Computed values

| Formula | Symmetry | Method | Remark | Result |
|---|---|---|---|---|
| Tl2Te5 | I4/m | DFT (PBEsol) | - | volume of the conventional unit cell (Z = 2) 469.9 Å³; volume per atom 33.56 Å³ |
| Fe2PSe5 | Imma | r2SCAN meta-GGA | doubtful: the cell isn't fully relaxed | volume of the conventional unit cell 771.0 Å³; number of formula units Z 4 |
| Ba2TiTaO6 | P4/mmm | MACE-MPA-0 (machine-learned potential) | - | volume of the conventional unit cell (Z = 1) 138.1 Å³; volume per atom 13.81 Å³ |
| graphite (C) | P63/mmc | DFT-LDA | - | volume of the conventional unit cell (4 atoms) 34.16 Å³ |
| GeBiSbTe4 | P2/m | DFT (PBE) | - | volume of the conventional unit cell 439.4 Å³; number of formula units Z 2 |
| ordered Ba2Si0.5Ge0.5Te2Se2 | Pm | DFT (PBEsol) | - | volume of the conventional unit cell 456.3 Å³; number of atoms in the cell 14; volume per atom 32.59 Å³ |
| Na3Os5Pb2 | P3m1 | r2SCAN meta-GGA | - | volume of the conventional unit cell 1734 Å³; number of atoms in the cell 80 |
| CaCl2-type CaBr2 | Pnnm | PET-MAD (a learned potential that was trained on r2SCAN), at its own relaxed structure and not DFT's | - | volume of the conventional unit cell 198.4 Å³; number of atoms in the cell 6 |